Calculations on ordered Hf0.5Ti0.5O2 (No. 65) with PBEsol+U yield a unit cell volume of 137.4 Å³ and a number of atoms in the cell of 12.
With SevenNet-0+D3(BJ) (machine-learned potential), we obtain for C6H6N2OS2 (P21) (remark: doubtful: it relaxed to a cell whose proportions differ from the given one's by over 8%) a unit cell volume (Z = 2) of 356.1 Å³.
With vdW-DF2, we obtain for PtPd3SiGe3 (No. 6) a unit cell volume of 150.1 Å³ and a number of atoms in the cell of 8.
With HSE12, we obtain for Lu3CP (No. 63) a unit cell volume of 387.9 Å³ and a number of atoms in the cell of 20.